Simulation summary

crystal & space group & theory & result \\
\hline
triclinic C2H7GdO8S & P-1 & r2SCAN+rVV10 & centroid of the Gd-projected phonon DOS 132 cm⁻¹; centroid of the H-projected phonon DOS 1661 cm⁻¹; centroid of the C-projected phonon DOS 872 cm⁻¹; centroid of the O-projected phonon DOS 485 cm⁻¹; centroid of the S-projected phonon DOS 686 cm⁻¹ \\
alpha-Hg3S2Cl2 & I2_13 & r2SCAN+rVV10 & centroid of the Hg-projected phonon DOS 69 cm⁻¹; centroid of the S-projected phonon DOS 266 cm⁻¹; centroid of the Cl-projected phonon DOS 126 cm⁻¹ \\
hexagonal Al1 La3 S7 V1 & P6_3 & DFT-r2SCAN & centroid of the La-projected phonon DOS 106 cm⁻¹; centroid of the Al-projected phonon DOS 338 cm⁻¹; centroid of the V-projected phonon DOS 202 cm⁻¹; centroid of the S-projected phonon DOS 233 cm⁻¹ \\
triclinic Ir1 O9 P3 & P-1 & DFT-r2SCAN & centroid of the Ir-projected phonon DOS 183 cm⁻¹; centroid of the P-projected phonon DOS 641 cm⁻¹; centroid of the O-projected phonon DOS 552 cm⁻¹ \\
rhombohedral Al1 Cr3 Mn2 Se8 & R-3m & DFT-r2SCAN & centroid of the Mn-projected phonon DOS 168 cm⁻¹; centroid of the Al-projected phonon DOS 257 cm⁻¹; centroid of the Cr-projected phonon DOS 224 cm⁻¹; centroid of the Se-projected phonon DOS 155 cm⁻¹ \\
triclinic Co1 Ni7 Si8 & P-1 & DFT-r2SCAN & centroid of the Co-projected phonon DOS 239 cm⁻¹; centroid of the Ni-projected phonon DOS 214 cm⁻¹; centroid of the Si-projected phonon DOS 317 cm⁻¹ \\